Simulation summary

Q: What does r2SCAN+rVV10 give for trigonal GeN (P-3m1)?
A: The volume per atom is 13.5 Å³ per atom.

Q: What does r2SCAN give for orthorhombic LiSc3C4 (Immm)?
A: The volume per atom is 11.7 Å³ per atom.